First-principles data

We ran DFT (r2SCAN) on AcBrO (space group P4/nmm) and found that its highest lattice vibrational frequency is 501 cm^-1, its highest zone-center longitudinal optical phonon frequency is 501 cm^-1, its mean vibrational frequency is 185 cm^-1, its Debye temp. (from avg. phonon frequency) is 356 K, its width of the widest forbidden frequency range between phonon bands is 114 cm^-1 and its zero-point vibrational energy is 34.5 meV per atom.

When O13P4Y2 (space group C222_1) is calculated with DFT (r2SCAN), the highest lattice vibrational frequency is 1345 cm^-1, the highest zone-center longitudinal optical phonon frequency is 1345 cm^-1, the mean vibrational frequency is 512 cm^-1, the Debye temp. (from avg. phonon frequency) is 982 K, the width of the widest forbidden frequency range between phonon bands is 136 cm^-1 and the zero-point vibrational energy is 95.2 meV per atom.